First-principles data

We ran PBEsol+DMFT at 600 K with a fixed double counting on Co$_{3}$Ru (P6$_{3}$/mmc, No. 194) (double counting: fixed, kelvin: 600) and found that its minimum of the magnetic-ion character at the VBM and at the CBM (DMFT, 0 if gapless or if the gap is set by a wide band) is 0.0 % and its site-averaged persistent magnetic moment μ_Co in DMFT is 0.6 Bohr magnetons.
We ran PET-OMAD-S (machine-learned potential) on K$_{4}$Cl$_{3}$F (Pm-3m, No. 221) and found that its compression modulus is 20 GPa.